{"compound": "Ag8Cr3O12I2", "space_group": "P6_3/m, no. 176", "method": "r²SCAN", "mean Bader basin volume (Ag) [Å³]": 17.8, "mean Bader basin volume (Cr) [Å³]": 7.2, "mean Bader basin volume (I) [Å³]": 32.7, "mean Bader basin volume (O) [Å³]": 13.5}
{"compound": "HfRhPtIn", "space_group": "F-43m, no. 216", "method": "r²SCAN", "mean Bader basin volume (Hf) [Å³]": 12.7, "mean Bader basin volume (Rh) [Å³]": 19.1, "mean Bader basin volume (Pt) [Å³]": 21.8, "mean Bader basin volume (In) [Å³]": 15.4}